DFT results

Nd2MnReGe2 (space group P-4m2)
functional: PBEsol
remark: another spin order may be lower
net magnetic moment: 10.03 μB/formula unit